Q: What does r2SCAN give for rhombohedral Mg2SrTeO6 (space group R-3)?
A: The lowest optical phonon frequency at Γ (imaginary shown as negative) is 103.1 cm-1, the average high-frequency dielectric constant is 3.193, the orientationally averaged refractive index in the long-wavelength limit is 1.787 and the birefringence (ne − no) is 0.050.

Q: What does r2SCAN + spin-orbit coupling give for monoclinic AlTaP2O12S (space group Cc)?
A: The valence-band spin splitting Δv is 0.00 meV, the conduction-electron spin splitting is 15 meV and the spin-splitting strength α in the conduction band is 0.12 eV Å.

Q: What does r2SCAN + spin-orbit coupling give for rhombohedral Cr2ZnSrO8 (space group R-3)?
A: The valence-band spin splitting Δv is 0.00 meV, the spin-splitting parameter α of the valence band is 0.00 eV Å, the conduction-electron spin splitting is 0.00 meV and the spin-splitting strength α in the conduction band is 0.00 eV Å.

Q: What does HSE12s give for tetragonal Al3Ru2Nb (space group P4/mmm) (sheared by +3.38% between the [001] and [100] axes)?
A: The density of electronic states g(E) within roughly 0.2 eV on either side of the Fermi level is 0.322 states/eV per atom.

Task: estimate the PBEsol result for YTiTaO6 (space group P-31c) (remark: doubtful).
Answer: harmonic mean of the directional hole effective masses 1.746 m₀

Task: estimate the r2SCAN result for tetragonal RhW2Ta3 (space group P4/mmm).
Answer: average Bader volume of Ta 14.4 Å^3, average Bader volume of W 18.6 Å^3 and average Bader volume of Rh 18.8 Å^3

Task: estimate the r2SCAN result for TbB3O6 (space group Pbcn) (remark: 4f levels left out).
Answer: ΔE_hull 26 meV atom⁻¹ and crystallographic density Dx 4.88 g/cm3

Q: What does r2SCAN give for the (10-11) surface of Zr6InSn (space group P-6m2) (ending in ZrSn over ZrIn)?
A: The work function Φ is 3.86 eV.

Q: What does r2SCAN give for the (0001) surface of NiAs-type TiAs (top layer half a layer of As, then Ti)?
A: The surface energy σ is 1.92 J/m².

Q: What does r2SCAN give for PtRhF6 (space group P-1)?
A: The electron effective mass me* at 9° to [10−1] is 2.3 m₀, the electron effective mass at 11° from the normal to the ac plane is 17 m₀ and the electron effective mass me* at 7° to [101] is 29 m₀.

Q: What does HSE06 give for tetragonal AlCo2SiGe2 (space group P-4m2)?
A: The computed band gap is 0.00 eV.

Q: What does r2SCAN give for Y2AuZn16 (space group R3m)?
A: The computed energy gap including spin-orbit interaction is 0.00 eV.

Task: estimate the r2SCAN+rVV10 result for InAsS3 (space group Cmc21).
Answer: principal EFG component Vzz at the In site 5.05 ×10²¹ V/m², η of the EFG at In 0.09, magnitude of CQ(In) 94.3 MHz, highest NQR transition frequency for In 15.7 MHz, principal EFG component Vzz at the As site -7.82 ×10²¹ V/m² and η of the EFG at As 0.36

Q: What does r2SCAN + spin-orbit coupling give for holes in hexagonal Li2O2 (space group P63/mmc)?
A: The Seebeck coefficient (1e+18 cm⁻³ doping, 300 K) is 775 μV/K, the Seebeck coefficient (1e+19 cm⁻³ doping, 300 K) is 577 μV/K, the Seebeck coefficient (1e+20 cm⁻³ doping, 300 K) is 379 μV/K and the Seebeck coefficient (1e+21 cm⁻³ doping, 300 K) is 185 μV/K.

Q: What does r2SCAN give for tetragonal BiIn2Au4Sb (space group I4/mmm)?
A: The elastic tensor component C11 is 141 GPa, the elastic tensor component C12 is 39.9 GPa, the elastic tensor component C13 is 46.6 GPa, the elastic tensor component C33 is 143 GPa, the elastic tensor component C44 is 2.8 GPa and the elastic tensor component C66 is 0.7 GPa.

Q: What does r2SCAN+rVV10 shifted to the HSE06 gap give for monoclinic SnSr5S6 (space group C2/m)?
A: The long-wavelength index of refraction is 2.29, the ε∞ is 5.23, the RI at 589 nm is 2.42, the Δn (long-wavelength limit) is 0.003, the birefringence (λ = 589 nm) is 0.005 and the νd is 13.

Task: estimate the r2SCAN result for cubic MgDy (space group Pm-3m).
Answer: formation energy -0.10 eV/atom

Q: What does r2SCAN give for tetragonal HgPd3Hf2 (space group P4mm)?
A: The total DOS at the Fermi energy calculated with SOC is 0.36 per eV per atom.

Q: What does PBEsol give for Sc3Bi2AgSe8 (space group R3m)?
A: The ΘD (elastic) is 161.9 K.

Q: What does r2SCAN give for orthorhombic Zr3As2 (space group Pnma)?
A: The interband ε2 at 3 eV is 13 and the interband ε2 at 5 eV is 10.

Q: What does r2SCAN+rVV10 give for trigonal Y2LaTe3 (space group P-3m1)?
A: The R at λ = 450 nm is 10 %, the R at λ = 550 nm is 22 %, the R at λ = 633 nm is 41 % and the R at λ = 650 nm is 44 %.

Q: What does r2SCAN give for orthorhombic SbO5As (space group P2_12_12_1)?
A: The peak center of the strongest Raman line is 499 cm-1, the area percentage of the strongest Raman peak is 28, the scattering efficiency of the strongest Raman line is 150 ×10⁻⁹ per cm per sr, the summed Raman efficiency ΣS_i (all peaks) is 540 ×10⁻⁹ per cm per sr and the average electronic dielectric constant is 3.13.

Task: estimate the r2SCAN result for ZrCoGe3 (space group Pbcm).
Answer: computed band gap 0.00 eV

Q: What does r2SCAN give for Ti3MnRh2Ga3 (space group P-62m) (remark: metallic, and in good metals electrons carry most of the heat)?
A: The B/G ratio is 2.38, the longitudinal speed of sound is 5.84 km s⁻¹, the shear sound velocity is 3.03 km s⁻¹, the average sound speed v_avg is 3.39 km s⁻¹, the Debye temperature is 415 K and the minimum phonon thermal conductivity is 1.1 W m-1 K-1.